Calculated properties

amorphous B61C31N8 (1.539 g/cc)
functional: r2SCAN+rVV10
remark: a learned potential made the glass
calculated pressure: -4.2 GPa

amorphous Si68H32 (1.842 g/cc)
functional: r2SCAN+rVV10
remark: a learned potential made the glass; the alloy has partly unmixed
calculated pressure: 0.4 GPa

amorphous Si73H27 (2.288 g/cc)
functional: r2SCAN+rVV10
remark: a learned potential made the glass
calculated pressure: 5.5 GPa